Within DFT (r2SCAN), O6RbSbU [#74] is found to have a mean Bader charge (Rb) of 0.92 e, a mean Bader charge (U) of 3.05 e, a mean Bader charge (Sb) of 3.12 e and a mean Bader charge (O) of -1.18 e.

C12H15N7O2 [P21/m] was studied in r²SCAN+rVV10, where its mean Bader charge (C) equals 0.78 e, its mean Bader charge (H) equals 0.15 e, its mean Bader charge (O) equals -1.25 e and its mean Bader charge (N) equals -1.32 e.

In3NiY4 [#123] was studied in DFT (r2SCAN), where its mean Bader charge (Y) equals 1.42 e, its mean Bader charge (Ni) equals -1.69 e and its mean Bader charge (In) equals -1.33 e.

Within DFT (r2SCAN), Al15Cu4GaLa5 [#107] is found to have a mean Bader charge (La) of 1.36 e, a mean Bader charge (Cu) of -2.19 e, a mean Bader charge (Ga) of -2.08 e and a mean Bader charge (Al) of 0.27 e.

C3Co2Tb4 [#10] was studied in DFT (r2SCAN), where its mean Bader charge (Tb) equals 1.47 e, its mean Bader charge (Co) equals -0.19 e and its mean Bader charge (C) equals -1.83 e.

Within DFT (r2SCAN), Eu2Os2Si2B [C2/m] is found to have a mean Bader charge (Eu) of 1.41 e, a mean Bader charge (Os) of -1.45 e, a mean Bader charge (Si) of 0.18 e and a mean Bader charge (B) of -0.28 e.

Within DFT (r2SCAN), Sr2Au5Ga3 [P-4m2] is found to have a mean Bader charge (Sr) of 1.47 e, a mean Bader charge (Au) of -0.63 e and a mean Bader charge (Ga) of 0.07 e.

Ca2LaMoO6 [#14] was studied in r²SCAN+U, where its mean Bader charge (Ca) equals 1.59 e, its mean Bader charge (La) equals 2.11 e, its mean Bader charge (Mo) equals 2.67 e and its mean Bader charge (O) equals -1.33 e.

Mo2Nb3Ru [#123] was studied in DFT (r2SCAN), where its mean Bader charge (Nb) equals 0.78 e, its mean Bader charge (Mo) equals -0.58 e and its mean Bader charge (Ru) equals -1.19 e.

Ba3Ga3As5 [R-3c] was studied in r²SCAN+rVV10, where its mean Bader charge (Ba) equals 1.38 e, its mean Bader charge (Ga) equals 0.62 e and its mean Bader charge (As) equals -1.20 e.

Within DFT (r2SCAN), CaLa2Mg [#71] is found to have a mean Bader charge (Ca) of 1.20 e, a mean Bader charge (La) of -0.14 e and a mean Bader charge (Mg) of -0.91 e.

Within DFT (r2SCAN), AgCa8Pt2 [#8] is found to have a mean Bader charge (Ca) of 1.14 e, a mean Bader charge (Pt) of -3.35 e and a mean Bader charge (Ag) of -2.39 e.

Within r²SCAN+U, Ac3CuMn2O9 [#164] is found to have a mean Bader charge (Cu) of 1.09 e, a mean Bader charge (Mn) of 1.89 e, a mean Bader charge (Ac) of 2.29 e and a mean Bader charge (O) of -1.31 e.

Within r²SCAN+rVV10, LaNaSe4 [#125] is found to have a mean Bader charge (Na) of 0.87 e, a mean Bader charge (La) of 1.80 e and a mean Bader charge (Se) of -0.67 e.

Within DFT (r2SCAN), Co2Ni8Zn [#12] is found to have a mean Bader charge (Co) of 0.19 e, a mean Bader charge (Ni) of -0.08 e and a mean Bader charge (Zn) of 0.29 e.

ordered IrIn0.2Ga0.8 [#123] was studied in DFT (r2SCAN), where its mean Bader charge (Ir) equals -0.89 e, its mean Bader charge (In) equals 0.84 e and its mean Bader charge (Ga) equals 0.90 e.